Simulation summary

* LaCrN2 (Cmce, orthorhombic): r²SCAN energy above hull 99 meV/atom, cohesive energy 5.35 eV/atom, states at Fermi level 0.39 per eV per atom, unenhanced Sommerfeld coefficient 3.68 mJ/(mol K²), density 6.48 g/cm³
* ScNi5 (F-43m): r²SCAN energy above hull 41 meV/atom, cohesive energy 4.78 eV/atom, states at Fermi level 1.06 per eV per atom, unenhanced Sommerfeld coefficient 15.00 mJ/(mol K²), density 7.69 g/cm³
* MnInCr4Se8 (F-43m, cubic): r²SCAN energy above hull 13 meV/atom, cohesive energy 3.67 eV/atom, states at Fermi level 0.39 per eV per atom, unenhanced Sommerfeld coefficient 12.7 mJ/(mol K²), density 5.32 g/cm³
* InSn4Bi (C2/m, monoclinic): r²SCAN energy above hull 204 meV/atom, cohesive energy 2.78 eV/atom, states at Fermi level 0.49 per eV per atom, unenhanced Sommerfeld coefficient 6.90 mJ/(mol K²), density 7.67 g/cm³, formation energy with spin-orbit coupling 0.170 eV/atom
* Sc3Pd2CuIn3 (P-62m, hexagonal): r²SCAN energy above hull 0.0 meV/atom, cohesive energy 4.20 eV/atom, states at Fermi level 0.47 per eV per atom, unenhanced Sommerfeld coefficient 10.08 mJ/(mol K²), density 7.38 g/cm³
* MoMnGe (I4/mmm, tetragonal): r²SCAN energy above hull 112 meV/atom, cohesive energy 4.31 eV/atom, states at Fermi level 0.49 per eV per atom, unenhanced Sommerfeld coefficient 3.48 mJ/(mol K²), density 8.44 g/cm³
* HfTaCr (Imma, orthorhombic): r²SCAN energy above hull 65 meV/atom, cohesive energy 5.87 eV/atom, states at Fermi level 1.09 per eV per atom, unenhanced Sommerfeld coefficient 7.68 mJ/(mol K²), density 12.75 g/cm³, formation energy with spin-orbit coupling 0.055 eV/atom
* Sc2ZrGa4 (I4/mmm, tetragonal): r²SCAN energy above hull 86 meV/atom, cohesive energy 4.18 eV/atom, states at Fermi level 0.63 per eV per atom, unenhanced Sommerfeld coefficient 10.36 mJ/(mol K²), density 5.85 g/cm³
* Ca2AgAu3Al4 (P-4m2, tetragonal): r²SCAN energy above hull 16 meV/atom, cohesive energy 3.77 eV/atom, states at Fermi level 0.42 per eV per atom, unenhanced Sommerfeld coefficient 9.9 mJ/(mol K²), density 7.31 g/cm³, formation energy with spin-orbit coupling -0.627 eV/atom
* V6PdSb (Pm-3, cubic): r²SCAN energy above hull 62 meV/atom, cohesive energy 4.49 eV/atom, states at Fermi level 1.13 per eV per atom, unenhanced Sommerfeld coefficient 21.36 mJ/(mol K²), density 7.52 g/cm³, formation energy with spin-orbit coupling -0.158 eV/atom
* LaNiCuIn5 (Imm2, orthorhombic): r²SCAN energy above hull 48 meV/atom, cohesive energy 3.40 eV/atom, states at Fermi level 0.37 per eV per atom, unenhanced Sommerfeld coefficient 6.88 mJ/(mol K²), density 7.94 g/cm³
* CaLa3Rh8 (R3m, rhombohedral): r²SCAN energy above hull 0.0 meV/atom, cohesive energy 5.45 eV/atom, states at Fermi level 0.61 per eV per atom, unenhanced Sommerfeld coefficient 17.3 mJ/(mol K²), density 9.60 g/cm³
* Ca3Ni2Ge3 (Cmcm): r²SCAN energy above hull 36 meV/atom, cohesive energy 3.99 eV/atom, states at Fermi level 0.65 per eV per atom, unenhanced Sommerfeld coefficient 12.16 mJ/(mol K²), density 4.77 g/cm³
* CaRh2Al2 (P4/nmm, tetragonal): r²SCAN energy above hull 89 meV/atom, cohesive energy 4.87 eV/atom, states at Fermi level 0.36 per eV per atom, unenhanced Sommerfeld coefficient 4.20 mJ/(mol K²), density 5.53 g/cm³
* Sr2SnBi4 (I4/mmm): r2SCAN+rVV10 energy above hull 91 meV/atom, cohesive energy 3.04 eV/atom, states at Fermi level 0.45 per eV per atom, unenhanced Sommerfeld coefficient 7.35 mJ/(mol K²), density 7.91 g/cm³, formation energy with spin-orbit coupling -0.536 eV/atom
* BaIn2Sn (P2_1/m, monoclinic): r²SCAN energy above hull 55 meV/atom, cohesive energy 3.05 eV/atom, states at Fermi level 0.36 per eV per atom, unenhanced Sommerfeld coefficient 3.44 mJ/(mol K²), density 6.09 g/cm³, formation energy with spin-orbit coupling -0.530 eV/atom
* MgTiPd2Cu2Al2 (P-4m2, tetragonal): r²SCAN energy above hull 56 meV/atom, cohesive energy 4.23 eV/atom, states at Fermi level 0.39 per eV per atom, unenhanced Sommerfeld coefficient 7.36 mJ/(mol K²), density 6.72 g/cm³
* Hf5ZnIn4 (P4/mmm, tetragonal): r²SCAN energy above hull 19 meV/atom, cohesive energy 4.53 eV/atom, states at Fermi level 0.58 per eV per atom, unenhanced Sommerfeld coefficient 13.7 mJ/(mol K²), density 11.42 g/cm³, formation energy with spin-orbit coupling -0.243 eV/atom
* Sr2Cu3ZnSb4 (P-4m2, tetragonal): r²SCAN energy above hull 21 meV/atom, cohesive energy 3.20 eV/atom, states at Fermi level 0.15 per eV per atom, unenhanced Sommerfeld coefficient 3.5 mJ/(mol K²), density 6.62 g/cm³, formation energy with spin-orbit coupling -0.507 eV/atom
* Cu10ZnAl6 (P-31m, trigonal): r²SCAN energy above hull 73 meV/atom, cohesive energy 3.79 eV/atom, states at Fermi level 0.19 per eV per atom, unenhanced Sommerfeld coefficient 7.5 mJ/(mol K²), density 6.50 g/cm³
* V3W3Cr2 (Immm, orthorhombic): r²SCAN energy above hull 65 meV/atom, cohesive energy 5.61 eV/atom, states at Fermi level 0.57 per eV per atom, unenhanced Sommerfeld coefficient 10.72 mJ/(mol K²), density 12.13 g/cm³, formation energy with spin-orbit coupling 0.012 eV/atom
* LaRuZn2 (C2/c, monoclinic): r²SCAN energy above hull 28 meV/atom, cohesive energy 3.63 eV/atom, states at Fermi level 0.55 per eV per atom, unenhanced Sommerfeld coefficient 5.20 mJ/(mol K²), density 7.85 g/cm³
* ZrRh (Cmcm, orthorhombic): r²SCAN energy above hull 20 meV/atom, cohesive energy 6.42 eV/atom, states at Fermi level 0.70 per eV per atom, unenhanced Sommerfeld coefficient 3.30 mJ/(mol K²), density 8.95 g/cm³
* CuAu3GaAl (P2_1/m, monoclinic): r²SCAN energy above hull 59 meV/atom, cohesive energy 3.62 eV/atom, states at Fermi level 0.24 per eV per atom, unenhanced Sommerfeld coefficient 3.42 mJ/(mol K²), density 12.89 g/cm³, formation energy with spin-orbit coupling -0.198 eV/atom
* Zr2Co3Ru (P6_3/mmc, hexagonal): r²SCAN energy above hull 112 meV/atom, cohesive energy 5.58 eV/atom, states at Fermi level 0.81 per eV per atom, unenhanced Sommerfeld coefficient 11.46 mJ/(mol K²), density 8.72 g/cm³
* Mg5Ag4 (I4/mmm, tetragonal): r²SCAN energy above hull 46 meV/atom, cohesive energy 2.37 eV/atom, states at Fermi level 0.27 per eV per atom, unenhanced Sommerfeld coefficient 5.67 mJ/(mol K²), density 5.48 g/cm³
* W2RhIr9 (P4/mmm): r²SCAN energy above hull 24 meV/atom, cohesive energy 7.35 eV/atom, states at Fermi level 0.72 per eV per atom, unenhanced Sommerfeld coefficient 20.4 mJ/(mol K²), density 21.19 g/cm³, formation energy with spin-orbit coupling -0.226 eV/atom
* FePd4Cu5 (P4/mmm, tetragonal): r²SCAN energy above hull 71 meV/atom, cohesive energy 4.12 eV/atom, states at Fermi level 0.37 per eV per atom, unenhanced Sommerfeld coefficient 8.8 mJ/(mol K²), density 10.23 g/cm³
* NiCu3Au2 (Cmmm, orthorhombic): r²SCAN energy above hull 55 meV/atom, cohesive energy 3.85 eV/atom, states at Fermi level 0.32 per eV per atom, unenhanced Sommerfeld coefficient 4.56 mJ/(mol K²), density 13.34 g/cm³, formation energy with spin-orbit coupling 0.001 eV/atom
* SrIr2Zn2B (P4/mmm, tetragonal): r²SCAN energy above hull 10 meV/atom, cohesive energy 4.70 eV/atom, states at Fermi level 0.37 per eV per atom, unenhanced Sommerfeld coefficient 5.22 mJ/(mol K²), density 10.24 g/cm³, formation energy with spin-orbit coupling -0.490 eV/atom
* Zr7In3 (C2/m, monoclinic): r²SCAN energy above hull 42 meV/atom, cohesive energy 4.99 eV/atom, states at Fermi level 1.03 per eV per atom, unenhanced Sommerfeld coefficient 24.3 mJ/(mol K²), density 7.30 g/cm³
* Sr2MnPt4Sn3 (P-4m2, tetragonal): r²SCAN energy above hull 43 meV/atom, cohesive energy 4.75 eV/atom, states at Fermi level 0.43 per eV per atom, unenhanced Sommerfeld coefficient 10.2 mJ/(mol K²), density 10.04 g/cm³, formation energy with spin-orbit coupling -0.789 eV/atom